Computed values

crystal, space group, functional, result
triclinic Sn(NH3)IF, "P1, triclinic", rev-vdW-DF2, unit cell volume (Z = 1) 121.5 Å³
rhombohedral Nb2Mo3, "R-3m, rhombohedral", HSE03, volume of the conventional unit cell (hexagonal axes) 244.6 Å³; number of formula units Z 3; volume per atom 16.31 Å³